Computed values

Within r2SCAN+rVV10, Np2C (R-3m) is found to have a mass density of 17.62 g/cm³, an energy above the convex hull of competing phases of 210 meV/atom, an atomization energy per atom of 5.79 eV/atom and a density of states at the Fermi level of 1.01 per eV per atom. Within DFT-r2SCAN, cubic LuPaOs2 (Fm-3m) (NSP calculation) is found to have a mass density of 16.66 g/cm³, an atomization energy per atom of 7.05 eV/atom and a density of states at the Fermi level of 0.782 per eV per atom. antifluorite sodium sulphide (Fm-3m) (biaxially strained by -3% in the (110) plane) was studied in DFT-PBEsol, where its mass density equals 1.969 g/cm³, its average distance from each atom to its closest neighbor equals 2.746 Å, its shortest S–neighbor distance in the first coordination shell equals 2.746 Å, its longest S bond length in the first coordination shell equals 2.808 Å and its out-of-plane strain normal to (110) equals 2.044 %. When unstrained Na2S (Fm-3m) is measured, the density is 1.856 g/cm³ (293 K). Within DFT-r2SCAN, tetragonal Na4RhH5 (I4) is found to have a mass density of 2.62 g/cm³, an energy above the convex hull of competing phases of 78 meV/atom, an atomization energy per atom of 2.41 eV/atom and a density of states at the Fermi level of 0.15 per eV per atom. Within DFT-r2SCAN, Ca2MgAs2 (Cmc21) is found to have a mass density of 3.34 g/cm³ and an atomization energy per atom of 3.59 eV/atom. half-Heusler HfIrSb was studied in r2SCAN+rVV10, where its mass density equals 13.21 g/cm³, its energy above the convex hull of competing phases equals -273 meV/atom and its atomization energy per atom equals 6.72 eV/atom. Within optB86b-vdW, double perovskite Cs2TlAgBr6 is found to have a mass density of 5.13 g/cm³, an energy above the convex hull of competing phases of -1 meV/atom and a density of states at the Fermi level of 0.23 per eV per atom. Within DFT-r2SCAN, orthorhombic MgIrGa (Fdd2) is found to have a mass density of 10.66 g/cm³, an atomization energy per atom of 4.35 eV/atom and a density of states at the Fermi level of 0.10 per eV per atom. rhombohedral KSn4P3 (R-3m) was studied in r2SCAN+rVV10, where its mass density equals 4.84 g/cm³, its energy above the convex hull of competing phases equals 110 meV/atom, its atomization energy per atom equals 3.30 eV/atom and its density of states at the Fermi level equals 0.20 per eV per atom. Ag2V2F15 (P-1) was studied in r2SCAN+U, where its mass density equals 3.07 g/cm³. Within r2SCAN+D4, monoclinic HP2O2F3 (P2_1) is found to have a mass density of 2.19 g/cm³ and an energy above the convex hull of competing phases of 79 meV/atom. cubic LiMnPdSi (F-43m) was studied in DFT-r2SCAN, where its mass density equals 6.15 g/cm³, its atomization energy per atom equals 3.86 eV/atom and its density of states at the Fermi level equals 0.223 per eV per atom. Within DFT-r2SCAN, tetragonal Ta2Ni3 (P4/mmm) is found to have a mass density of 13.30 g/cm³, an energy above the convex hull of competing phases of 30 meV/atom, an atomization energy per atom of 6.25 eV/atom and a density of states at the Fermi level of 0.47 per eV per atom. orthorhombic BaSrVO4 (Cmcm) was studied in r2SCAN+U, where its mass density equals 5.63 g/cm³ and its energy above the convex hull of competing phases equals 33 meV/atom. monoclinic Ag(VO)2(PO4)2 (P2_1/c) was studied in r2SCAN+U, where its mass density equals 3.97 g/cm³ and its energy above the convex hull of competing phases equals -2 meV/atom. Within DFT-r2SCAN, Ho3RhAu2Cd3H3 (P-62m) is found to have a mass density of 10.91 g/cm³ and a density of states at the Fermi level of 0.543 per eV per atom.